{"compound": "orthorhombic Al5Au3Mg", "space_group": "No. 44", "system": "temperature: 1250, phases: both", "method": "r²SCAN", "enthalpy of fusion at 1250 K from ab initio molecular dynamics [kJ/mol]": 234.9, "first-principles MD volume change ΔV/V_cryst on going from the crystalline to the molten state at 1250 K [%]": 1.3, "liquid density at 1250 K from ab initio molecular dynamics [g cm⁻³]": 6.97, "g(EF) of the melt at T = 1250 K from ab initio MD [per eV and atom]": 0.35, "AIMD crystal volume at 1250 K [A^3/atom]": 19.59}